Formula & Symmetry & System & Method & Remark & Result \\
\hline
Ba4Hf3S10 & I4/mmm & +2.4% [100]/[001] shear strain & LDA & - & calculated minimum direct energy gap 0.743 eV \\
TbRu2B2 & I4/mmm & -1.5% uniaxial strain along [110], other dimensions held & PBEsol & - & average nearest-neighbor distance ⟨dNN⟩ 2.294 Å; minimum first-shell distance around Tb 2.999 Å; distance from Tb to its farthest first-shell neighbor 3.175 Å \\
B2 PuRu & - & - & r²SCAN & - & ε′(633 nm) -2.2; dielectric loss factor ε″ at 633 nm wavelength 20 \\
Nb2Te2S & P21/m & - & r²SCAN & - & color coordinate L* 70; redness (a*) 0.00; CIE 1976 b* coordinate -1; C* value in CIELAB color space 1 \\
SrPdTeO6 & P312 & (11-20) surface, ending in half a plane of O over half a plane of O and O, from the bulk band edges & HSE06 & - & surface IP 8.4 eV \\
Cs2NiFe(CN)6 & Fm-3m & - & r²SCAN & - & conduction-band effective mass 4.60 m_e \\
WAs & P4/nmm & - & PBEsol & without LO-TO splitting & maximum zone-center phonon frequency (no LO-TO splitting) 234 cm⁻¹ \\
lanthanum stannate pyrochlore & - & -1% [001] uniaxial strain & r²SCAN & - & density 6.775 g/cm³; average nearest-neighbor distance ⟨dNN⟩ 2.144 Å; minimum first-shell distance around Sn 2.076 Å; distance from Sn to its farthest first-shell neighbor 2.084 Å; average strain perpendicular to the loading direction 0.306 % \\